CaP2O6 (space group C2/c, no. 15) by r²SCAN => theoretical minimum direct band gap 6.64 eV
Rb3As7 (space group Cm, no. 8) by HSEsol => theoretical minimum direct band gap 2.40 eV, mass density 3.64 g/cm3